Calculated properties

orthorhombic Ag5Sb (space group Amm2, #38), 121Sb nuclear gamma resonance (NGR) spectrum by r²SCAN -> isomer shift against InSb (Sb) -2.73 mm/s, quadrupole coupling (Sb) -3.75 mm/s, field gradient Vzz (Sb) 8.56 ×10²¹ V/m², field gradient's asymmetry (Sb) 0.89
CuSbS2 (space group C2/c), 121Sb Mössbauer spectrum by r2SCAN+rVV10 -> isomer shift against InSb (Sb) -4.83 mm/s, quadrupole coupling (Sb) 10.21 mm/s, field gradient Vzz (Sb) -23.3 ×10²¹ V/m², field gradient's asymmetry (Sb) 0.14
orthorhombic BiSbTe (space group Pnma, #62), 121Sb nuclear gamma resonance (NGR) spectrum by r2SCAN+rVV10 -> isomer shift against InSb (Sb) -2.65 mm/s, quadrupole coupling (Sb) 5.22 mm/s, field gradient Vzz (Sb) -11.9 ×10²¹ V/m²
rhombohedral silver antimony selenide (AgSbSe2) (space group R-3m, #166), 121Sb nuclear gamma resonance (NGR) spectrum by r²SCAN -> isomer shift against InSb (Sb) -7.60 mm/s, quadrupole coupling (Sb) -0.16 mm/s, field gradient Vzz (Sb) 0.37 ×10²¹ V/m², field gradient's asymmetry (Sb) 0.00
trigonal Cu2MnSbO4 (space group P-3m1, #164), 121Sb nuclear gamma resonance (NGR) spectrum by r²SCAN -> isomer shift against InSb (Sb) -11.60 mm/s, quadrupole coupling (Sb) -2.10 mm/s, field gradient Vzz (Sb) 4.80 ×10²¹ V/m², field gradient's asymmetry (Sb) 0.00
rhombohedral K2LiSbI6 (space group R3, #146), 121Sb nuclear gamma resonance (NGR) spectrum by r2SCAN+rVV10 -> isomer shift against InSb (Sb) -8.53 mm/s, quadrupole coupling (Sb) -0.01 mm/s, field gradient Vzz (Sb) 0.022 ×10²¹ V/m², field gradient's asymmetry (Sb) 0.00
monoclinic Ba8SbP4 (space group C2/m, #12), 121Sb nuclear gamma resonance (NGR) spectrum by r2SCAN+rVV10 -> isomer shift against InSb (Sb) 0.71 mm/s, quadrupole coupling (Sb) 6.71 mm/s, field gradient Vzz (Sb) -15.3 ×10²¹ V/m², field gradient's asymmetry (Sb) 0.14
USb2O6 (space group C2/m), 121Sb Mössbauer spectrum by r2SCAN+rVV10 -> isomer shift against InSb (Sb) -4.03 mm/s, quadrupole coupling (Sb) 16.62 mm/s, field gradient Vzz (Sb) -37.9 ×10²¹ V/m², field gradient's asymmetry (Sb) 0.22
RhSbTe (space group P213), 121Sb Mössbauer spectrum by r²SCAN -> isomer shift against InSb (Sb) -0.55 mm/s, quadrupole coupling (Sb) -13.19 mm/s, field gradient Vzz (Sb) 30.1 ×10²¹ V/m², field gradient's asymmetry (Sb) 0.00
tetragonal La4SbTe3 (space group I4/mmm, #139), 121Sb nuclear gamma resonance (NGR) spectrum by r2SCAN+rVV10 -> isomer shift against InSb (Sb) 1.20 mm/s, quadrupole coupling (Sb) 1.05 mm/s, field gradient Vzz (Sb) -2.40 ×10²¹ V/m², field gradient's asymmetry (Sb) 0.00
SbF3 (space group P4/nmm), 121Sb Mössbauer spectrum by r2SCAN+rVV10 -> isomer shift against InSb (Sb) -7.46 mm/s, quadrupole coupling (Sb) 17.25 mm/s, field gradient Vzz (Sb) -39.4 ×10²¹ V/m², field gradient's asymmetry (Sb) 0.00
MgPd6Sb2 (space group P-62m), 121Sb Mössbauer spectrum by r²SCAN -> isomer shift against InSb (Sb) 0.93 mm/s, quadrupole coupling (Sb) -7.74 mm/s, field gradient Vzz (Sb) 17.7 ×10²¹ V/m², field gradient's asymmetry (Sb) 0.00
Zr5PdSb3 (space group P63/mcm), 121Sb Mössbauer spectrum by r²SCAN -> isomer shift against InSb (Sb) 1.91 mm/s, quadrupole coupling (Sb) -1.50 mm/s, field gradient Vzz (Sb) 3.42 ×10²¹ V/m², field gradient's asymmetry (Sb) 0.31
tetragonal BaCuSb (space group I41md, #109), 121Sb nuclear gamma resonance (NGR) spectrum by r2SCAN+rVV10 -> isomer shift against InSb (Sb) 1.66 mm/s, quadrupole coupling (Sb) 7.09 mm/s, field gradient Vzz (Sb) -16.2 ×10²¹ V/m², field gradient's asymmetry (Sb) 0.10